hexagonal Rh2Cr [#194], (11-20) biaxial strain, ε = -1% / PBEsol+DMFT / electronic specific heat coefficient: 6.882 mJ/(mol K²)
orthorhombic InAuNi [#74] / PBEsol+DMFT / electronic specific heat coefficient: 3.603 mJ/(mol K²)
hexagonal Be3ZnRbF9 [#188] / r2SCAN meta-GGA / vib. entropy (50 K): 35 J/(mol K) / vib. entropy (100 K): 99 J/(mol K) / vib. entropy (200 K): 218 J/(mol K) / vib. entropy (298 K): 312 J/(mol K) / vib. entropy (600 K): 517 J/(mol K) / vib. entropy (1000 K): 685 J/(mol K)
monoclinic PdNi3Si4 [#11] / PBEsol+DMFT at 600 K with a fixed double counting / magnetic-ion contribution to the states at the poorer edge of the DMFT gap (0 if there is no gap or a wide band sets it): 0.00 % / electronic heat capacity coefficient by DMFT: 5.68 mJ/(mol K²)
orthorhombic Ru2BaO6 [#55] / PBEsol+DMFT / electronic specific heat coefficient: 19.449 mJ/(mol K²)
monoclinic NiFeP6 [#12] / r2SCAN meta-GGA / E_hull: 0.0 meV/atom / cohesive energy: 4.11 eV per atom / DOS at EF: 0.04 per eV per atom / γ_band: 0.72 mJ/(mol K²) / D_calc: 4.32 g/cm³
hexagonal PdEuP [#194] / r2SCAN meta-GGA / E_hull: 0.0 meV/atom / cohesive energy: 4.44 eV per atom / DOS at EF: 1.26 per eV per atom / γ_band: 8.88 mJ/(mol K²) / D_calc: 7.76 g/cm³
CaCu2Sn [P63/mmc] / r2SCAN meta-GGA / E_hull: 112 meV/atom / cohesive energy: 3.55 eV per atom / DOS at EF: 0.35 per eV per atom / γ_band: 3.28 mJ/(mol K²) / D_calc: 5.76 g/cm³ / formation energy per atom including spin-orbit coupling: -0.264 eV per atom
monoclinic InAu2Ba8 [#12] / r2SCAN meta-GGA / E_hull: 82 meV/atom / cohesive energy: 2.68 eV per atom / DOS at EF: 0.86 per eV per atom / γ_band: 22.4 mJ/(mol K²) / D_calc: 5.38 g/cm³ / formation energy per atom including spin-orbit coupling: -0.364 eV per atom
Y8Pd2Zn [C2/m] / r2SCAN meta-GGA / E_hull: 45 meV/atom / cohesive energy: 4.26 eV per atom / DOS at EF: 0.99 per eV per atom / γ_band: 25.6 mJ/(mol K²) / D_calc: 5.53 g/cm³
monoclinic TiZrSe3Te [#8], under an applied pressure of 3 GPa / PBEsol+DMFT / electronic specific heat coefficient: 2.814 mJ/(mol K²)
hexagonal Hg2La [#191] / r2SCAN meta-GGA / E_hull: 0.0 meV/atom / cohesive energy: 2.20 eV per atom / DOS at EF: 0.69 per eV per atom / γ_band: 4.89 mJ/(mol K²) / D_calc: 11.27 g/cm³ / formation energy per atom including spin-orbit coupling: -0.659 eV per atom